Simulation summary

According to r2SCAN with HSE06 band edges, the O self-interstitial in rhombohedral magnesium metastannate in R3c, No. 161 has a ZPL energy for electron capture by the +1 charge state of 2.85 eV, a Franck–Condon shift for electron capture at charge +1 of 1.30 eV, a mean energy of the phonons coupled to electron capture by a center of charge +1 of 81 meV, a lower-bound estimate of the Huang–Rhys parameter S for electron trapping in charge state +1 of 15.9 and an emission maximum assuming radiative electron capture by a center of charge +1 of 1.56 eV.